Calculated properties

monoclinic BiGaO₃ (#8) by rev-vdW-DF2 => cell volume V 131.1 Å³, number of atoms in the cell 10
tetragonal LaPt₈Sc₄Y₃ (#139) by DFT (PBEsol) => volume of the conventional unit cell (Z = 2) 616.2 Å³
trigonal BInPSb (#156) by BEEF-vdW => unit-cell volume (4 atoms) 90.16 Å³
NiPd3Si8 (Pm-3m) by DFT (PBEsol) => unit cell volume 181.9 Å³, number of formula units Z 1
monoclinic CrF₄Pb (#12) by DFT (PBEsol) => volume of the conventional unit cell (Z = 2) 186.1 Å³
rhombohedral AlSbTeZn (#160) by HSEsol => conventional cell volume (hexagonal axes, 12 atoms) 340.3 Å³
Sr2CuAgAs2 (P-6m2) by r2SCAN meta-GGA => volume of the unit cell (Z = 1) 142.3 Å³
trigonal CaO₆SnTe (#149) by r2SCAN meta-GGA => volume of the unit cell 121.0 Å³, number of atoms in the cell 9
monoclinic Cd₂KRbS₄Sr (#8) by SG4 => unit-cell volume 495.7 Å³, number of atoms in the cell 18, volume per atom 27.54 Å³
tetragonal Au₂LiS₄Sb (#82) by r2SCAN meta-GGA => unit cell volume (16 atoms) 366.1 Å³, volume per atom 22.88 Å³
monoclinic Cl₅CsMgZn (#15) by r²SCAN+rVV10 => unit cell volume 875.8 Å³, number of formula units Z 4
monoclinic Fe₂I₇Rb₂ (#8) by r²SCAN+U+rVV10 => cell volume (22 atoms) 1000 Å³
orthorhombic AsBInP (#25) by DFT (PBE) => conventional cell volume (Z = 1) 77.61 Å³
tetragonal Br₂CsH₄N (#141) by r2SCAN meta-GGA => unit cell volume (32 atoms) 711.7 Å³, volume per atom 22.24 Å³
monoclinic AgS₂Se₂Y₅ (#12) by r2SCAN meta-GGA => unit cell volume 465.1 Å³, number of formula units Z 2, volume per atom 23.26 Å³
hexagonal GePd₂ (#189) by LAK => unit cell volume (Z = 3) 144.4 Å³
monoclinic I₆K₂RbTl₃ (#12) by HSE06 hybrid DFT => unit-cell volume 1115 Å³, number of atoms in the cell 24, volume per atom 46.46 Å³
rhombohedral CoNb₃Zr (#160) by PET-OMat-S (machine-learned potential) => unit cell volume (hexagonal axes, Z = 3) 260.2 Å³
tetragonal Cu₂NiPtSc₂Sn₂ (#115) by PET-OMat-S (machine-learned potential) => unit cell volume (8 atoms) 132.7 Å³
trigonal Al₄AsP₂Sb (#156) by DFT (PBEsol) => cell volume V 184.8 Å³, number of formula units Z 1
hexagonal AuCu (#187) by r2SCAN meta-GGA => cell volume 29.73 Å³, number of atoms in the cell 2
tetragonal Hg₄NiPd₅ (#83) by r2SCAN meta-GGA => unit-cell volume 166.1 Å³, number of formula units Z 1
ZrGe2S5Te (Cm) by rVV10 => conventional cell volume (18 atoms) 431.0 Å³
Ag2GeS2Se (Cmc21) by DFT (PBEsol) => conventional cell volume 545.4 Å³, number of formula units Z 4, volume per atom 22.73 Å³
cubic PtSiSr (#198) by r2SCAN meta-GGA => unit cell volume 275.9 Å³, number of formula units Z 4
tetragonal Na₂O₇SrTa₂ (#139) by r²SCANh => unit cell volume (24 atoms) 317.5 Å³
trigonal PbSe₂Zn (#156) by PET-OMat-S (machine-learned potential) => volume of the unit cell (Z = 1) 124.0 Å³, volume per atom 31.00 Å³
Y4Pt4SnGe3 (P-43m) by r2SCAN meta-GGA => unit cell volume (12 atoms) 270.8 Å³
tetragonal Ga₅NiSc (#123) by HSE06 hybrid DFT => unit cell volume 112.7 Å³, number of formula units Z 1, volume per atom 16.11 Å³
cubic cadmium monoxide (#225) by DFT-LDA => cell volume (Z = 4) 100.6 Å³, volume per atom 12.57 Å³
SrCo2O4 (Pmmn) by r²SCAN+U => unit cell volume 321.4 Å³, number of atoms in the cell 28, volume per atom 11.48 Å³
monoclinic In₃Pt₂Y₂ (#12) by r2SCAN meta-GGA => volume of the unit cell (Z = 2) 310.1 Å³, volume per atom 22.15 Å³